{"compound": "monoclinic zinc tungstate", "method": "r2SCAN+rVV10", "unit-cell volume (12 atoms) [Å³]": 130.3, "volume per atom [Å³]": 10.86}
{"compound": "K₃Ni₃GeTa₃O₁₇", "space_group": "P3m1", "method": "DFT-r2SCAN", "unit-cell volume [Å³]": 295.6, "number of atoms in the cell": 27}
{"compound": "MoNaRbO₄", "space_group": "I-4", "method": "DFT-r2SCAN", "unit-cell volume [Å³]": 280.3, "number of atoms in the cell": 14, "volume per atom [Å³]": 20.02}
{"compound": "wurtzite indium arsenide", "space_group": "P6₃mc", "method": "DFT (LDA)", "unit-cell volume (4 atoms) [Å³]": 110.5, "volume per atom [Å³]": 27.63}
{"compound": "CrMo₂W", "space_group": "F-43m", "method": "MACE-MPA-0 (machine-learned potential)", "unit-cell volume (Z = 4) [Å³]": 236.9}
{"compound": "CuNi₂MnN", "space_group": "P4/mmm", "method": "DFT-r2SCAN", "remark": "not the ground state", "unit-cell volume [Å³]": 53.96, "number of formula units Z": 1}
{"compound": "Mo₂WTa₂", "space_group": "Fmmm", "method": "PET-OMAD-S (machine-learned potential)", "unit-cell volume [Å³]": 325.4, "number of formula units Z": 4}
{"compound": "calcium peroxide", "space_group": "Immm", "method": "PET-OMat-S (machine-learned potential)", "unit-cell volume [Å³]": 78.74, "number of atoms in the cell": 6}
{"compound": "Zn2SeO3", "space_group": "Pn-3m", "method": "DFT (LDA)", "unit-cell volume (Z = 2) [Å³]": 145.6}
{"compound": "AuAgLa₂O₄", "space_group": "P-1", "method": "PET-MAD-S 1.6 (machine-learned potential)", "unit-cell volume (Z = 1) [Å³]": 146.2}
{"compound": "CoTbSi₃", "space_group": "I4mm", "method": "DFT-r2SCAN", "unit-cell volume (Z = 2) [Å³]": 154.9}
{"compound": "Ti4RuNiAl6", "space_group": "Imm2", "method": "DFT-r2SCAN", "unit-cell volume [Å³]": 357.6, "number of atoms in the cell": 24}